C$_{24}$H$_{28}$Ni$_{2}$ in P$\bar{1}$, #2
functional: HSE
calculated bandgap energy: 2.23 eV

K$_{2}$MgZrSe$_{3}$S in P1, #1
functional: r²SCAN
calculated bandgap energy: 1.20 eV

CuRuBr$_{6}$ in C2/m, #12
functional: LDA
calculated bandgap energy: 0.00 eV

HfFe$_{2}$ in Fd$\bar{3}$m, #227
functional: WC
calculated bandgap energy: 0.00 eV